Ti3NbN2 in Imm2; DFT (r2SCAN); cell volume V (Z = 2): 154.4 Å³
Y3Sc2Ga2N7 in I4/mmm; hybrid DFT (HSE06); cell volume V: 347.9 Å³; number of atoms in the cell: 28